Computed values

## zinc-blende InAs (F-43m), interstitial Cr
r²SCAN+rVV10 with HSE06 band edges results
remark: further charges may be stable
unpaired electrons (charge +2): 4
unpaired electrons (charge +1): 5

## orthorhombic NbAg3Se2S2 (Cmm2, #35), Ti atom occupying a Nb lattice site (TiNb)
r²SCAN+rVV10 with HSE06 band edges results
unpaired electrons (charge 0): 1
unpaired electrons (charge -1): 0.00

## monoclinic Ga2TeS2 (Cc, #9), Mg atom occupying a Ga lattice site (MgGa), site 4a at 0.15 0.41 0.48
r²SCAN+rVV10 with HSE06 band edges results
remark: further charges may be stable
unpaired electrons (charge 0): 1
unpaired electrons (charge -1): 0.00

## α-Al2O3 (R-3c, #167), C at an interstitial site (C(i))
r²SCAN with HSE06 band edges results
remark: further charges may be stable
unpaired electrons (charge +4): 0.00
unpaired electrons (charge +3): 1
unpaired electrons (charge +2): 0.00
unpaired electrons (charge 0): 0.00
unpaired electrons (charge -1): 1
unpaired electrons (charge -2): 0.00

## cubic NbAg3S4 (P-43m, #215), W atom occupying a Nb lattice site (WNb)
r²SCAN+rVV10 with HSE06 band edges results
unpaired electrons (charge +1): 0.00
unpaired electrons (charge 0): 1
unpaired electrons (charge -1): 2

## α-LaB3O6, B self-interstitial (B(i))
r²SCAN with HSE06 band edges results
remark: further charges may be stable
unpaired electrons (charge +3): 0.00
unpaired electrons (charge +1): 0.00
unpaired electrons (charge -1): 0.00
unpaired electrons (charge -2): 1
unpaired electrons (charge -3): 0.00

## Cu2HgSiTe3S (Cm), Te vacancy, site 2a at 0.64 0 0.19
r²SCAN+rVV10 with HSE06 band edges results
unpaired electrons (charge 0): 0.00
unpaired electrons (charge -1): 1

## triclinic SnZnCu2SeS3 (P1, #1), missing Sn atom (VSn)
r²SCAN with HSE06 band edges results
remark: further charges may be stable
unpaired electrons (charge +2): 0.00
unpaired electrons (charge +1): 1